With vdW-DF, we obtain for MoV2S6 [No. 148] a minimum optical phonon frequency ω_min at the Γ point (imaginary modes negative) of -55.36 cm-1.